We ran GGA-PBE on thulium manganese boride (Tm3Mn3B) in I41/amd (remark: 4f levels left out) and found that its computed gap between occupied and unoccupied bands at the sampled k-points (may overestimate the band gap, reported as 0 below 0.1 eV) is 0.00 eV.